First-principles data

Task: estimate the DFT-HSE06 result for Cs2SnSb2 [Ibam, no. 72].
Answer: calculated bandgap 1.3 eV

Task: estimate the DFT-PBEsol result for cubic dipotassium hexabromoosmate.
Answer: calculated bandgap 0.0 eV